According to r²SCAN, Sr$_{4}$Mg$_{6}$F$_{19}$ (space group I23) (remark: without LO-TO splitting) has a top zone-centre optical mode of 513 cm⁻¹.
At the PET-OMat-S (machine-learned potential) level, LaRuCoB2 (space group I-4m2) (remark: without LO-TO splitting) shows a top zone-centre optical mode of 629 cm⁻¹.
According to PET-OMat-S+D3(BJ) (machine-learned potential), Sc2GaAlN4 (space group C2/m) (remark: without LO-TO splitting) has a top zone-centre optical mode of 663 cm⁻¹.
According to r²SCAN, BaNb2F12 (space group P1) (remark: without LO-TO splitting) has a top zone-centre optical mode of 707 cm⁻¹.
According to r²SCAN, rubidium lutetium double phosphate (space group P$\bar{3}$m1) (remark: has imaginary modes; without LO-TO splitting) has a top zone-centre optical mode of 1146 cm⁻¹.
At the PBEsol level, Cu$_{2}$CdIn$_{2}$Se$_{3}$S$_{2}$ (space group Cm) (remark: without LO-TO splitting) shows a top zone-centre optical mode of 317 cm⁻¹.
At the PET-OMat-S+D3(BJ) (machine-learned potential) level, Li4Zr2Se3S3 (space group Cm) (remark: without LO-TO splitting) shows a top zone-centre optical mode of 467 cm⁻¹.
At the r²SCAN level, NdAlGe2O7 (space group P21/c) (remark: without LO-TO splitting) shows a top zone-centre optical mode of 931 cm⁻¹.